Simulation summary

Ni2Pd8Cu (C2/m) / DFT (r2SCAN) / Bader volume averaged over Ni sites: 10.9 Å^3 / Bader volume averaged over Pd sites: 15.2 Å^3 / Bader volume averaged over Cu sites: 11.3 Å^3
ZnTeO4 (C2/c), at 600 kelvin / DFT (r2SCAN) / cubic anharmonicity of the forces at classical thermal amplitudes as a percentage of the harmonic term: 19 / percentage of the inverse lifetime of heat-carrying phonons due to four-phonon collisions: 25 / coherences' conductivity κC as a percentage of total lattice thermal conductivity: 16
Fe5Si (Cmmm) / DFT (r2SCAN) / ε2^inter(0.5 eV): 71 / ε2^inter(0.75 eV): 45 / ε2^inter(1 eV): 36 / ε2^inter(1.25 eV): 30 / ε2^inter(1.5 eV): 27 / ε2^inter(2 eV): 20
Mg11NiO12 (P4/mmm) / r2SCAN+U / calculated energy gap: 3.98 eV
CaY5Te6 (C2/m) / r2SCAN+rVV10 / reflection dip wavelength λ_dip: 500 nm / reflectivity at the dip wavelength: 8 %
Yb3Pd4 (R-3) / DFT (r2SCAN) / worst-axis resistivity scaling figure of merit ρ0 × λ: 24.0 ×10⁻¹⁶ Ω m² / charge-current spin polarization Pj: 74 %
CaMg2AsP (P3m1) / DFT (r2SCAN) (remark: signs depend on the cell's orientation) / nonlinear optical coefficient d33: -7.30 pm/V / nonlinear optical coefficient d31: -1.77 pm/V / nonlinear optical coefficient d22: 1.43 pm/V
Cd3Te2Se (Cc), F substitutional on Se / DD-RSH-CAM / E(-/+) - E_VBM: 1.68 eV / E_CBM - E(-/+): 0.20 eV